Calculated properties

- NbHfSTe3 (P3m1, No. 156): rev-vdW-DF2 cell volume (Z = 1) 157.6 Å³
- ordered Hg0.5Zn0.5S (R3m, No. 160): revTPSS volume of the unit cell (hexagonal axes) 271.5 Å³, number of atoms in the cell 12
- wurtzite cadmium sulfide: PBE+D3(BJ) unit cell volume 99.80 Å³, number of formula units Z 2, volume per atom 24.95 Å³
- GaCr3O6 (I41/amd, No. 141): HSE volume of the unit cell (Z = 8) 847.2 Å³